MgS in F-43m by PBEsol -> unit cell volume 180.6 Å³, number of atoms in the cell 8
B2 ScAl in Pm-3m by PET-OMAD-S (machine-learned potential) -> volume of the conventional unit cell (Z = 1) 37.40 Å³, volume per atom 18.70 Å³